Computed values

Crystal  Space group  Functional  Remark  Magnetic moment [μB per formula unit]
NaV2O4  C2/c  vdW-DF2  -  3.00
FeRh2In  P4/mmm  r2SCAN+rVV10  other calculations of this phase find no net moment  4.70
Ca3Ga3As4  C2/m  DFT-r2SCAN  -  0.00
Cu2SiSe3  Imm2  DFT-r2SCAN  -  0.00
Fe3IrPtNi  P4mm  DFT-PBEsol  not the ground state  10.37
EuCoRuSi2  I-4m2  DFT-r2SCAN  another spin order may be lower  6.84
Fe3GaAl2  P4/mmm  DFT (LDA)  doubtful; other calculations of this phase find no net moment  1.91
SrWN3  P1  r2SCAN+rVV10  -  0.00
cesium tetrabromomanganate(II)  P4_2/nnm  DFT-r2SCAN  -  0.00
Ba7Ca8PbO16  Pm  r2SCAN0  -  0.00
SrYCuS3  Pnma  r2SCAN+rVV10  -  0.00
CrIrZn4  C2/m  DFT-r2SCAN  not the ground state  0.00
AuPS4  C2/m  DFT-r2SCAN  -  0.00
In4(P2O7)3  C2  DFT-r2SCAN  -  0.00
AlReO2F4  P4/mmm  r2SCAN+rVV10  -  0.00
Y3ZrH8  Pm-3m  DFT-r2SCAN  -  0.00
Ra2PtScO6  Fm-3m  DFT-r2SCAN  -  1.0
Sr3CoSb2O9  C2/m  r2SCAN+U  -  0.00
PbLu2F8  C2/m  DFT-r2SCAN  -  0.00
CsCl-type CoFe  -  DFT-PBEsol  -  4.43
Na2MnTiS4  P2/m  DFT-r2SCAN  the magnetic order is undecided  5.00
WGeP  C2/m  DFT-r2SCAN  -  0.00
InSnCl5  P21  HSEsol  -  0.00
V2BiO6  P4_2/mnm  PBE+U  another spin order may be lower  1.03